{"compound": "SrInAs", "space_group": "Pnma", "method": "r2SCAN+rVV10", "unscreened plasma frequency [eV]": 1.41, "root-mean-square Fermi velocity [×10⁵ m/s]": 3.99, "interconnect figure of merit ρλ [×10⁻¹⁶ Ω m²]": 109, "minimum unscreened plasma frequency [eV]": 1.08, "ωp,max [eV]": 1.77, "ρλ product along the best axis [×10⁻¹⁶ Ω m²]": 80.1}